Formula; Space group; Method; Mean width of the phonons, as a share of their frequency, in r2SCAN at 300 K [%]
Hf₃PdC (hafnium palladium carbide); Cmcm; Boltzmann equation in r²SCAN; 0.6